First-principles data

We ran r2SCAN on AgNb$_{2}$O$_{6}$ [Pbcn] and found that its calculated density is 5.81 g cm⁻³, its decomposition energy ΔE$_{d}$ (compound minus competing phases) is 29 meV/atom and its cohesive energy (E$_{coh}$) is 5.90 eV/atom.